| Compound | Space group | Theory | Result |
|---|---|---|---|
| CaAc4Se7 | Cm | r2SCAN+rVV10 | Ac 6d orbital occupancy per atom 1.8; Ac 5f orbital occupancy per atom 0.5; mean energy of the filled actinium 5f states measured from the valence band edge -2.38 eV; Se 4p orbital occupancy per atom 4.7; mean energy of the filled selenium 4p states measured from the valence band edge -1.62 eV |
| La$_{6}$Ga$_{2}$Ge | Immm, no. 71 | DFT-r2SCAN | La 5d orbital occupancy per atom 2.1; E$_{F}$-referenced center of mass of the occupied La 5d partial DOS -1.22 eV; La 4f orbital occupancy per atom 0.1; E$_{F}$-referenced center of mass of the occupied La 4f partial DOS -0.84 eV; Ga 4s orbital occupancy per atom 1.1; E$_{F}$-referenced center of mass of the occupied Ga 4s partial DOS -5.76 eV |